Calculated properties

CrMn2Pt (Fm-3m) by PET-OMat-S (machine-learned potential) => unit cell volume 225.1 Å³, number of formula units Z 4, volume per atom 14.07 Å³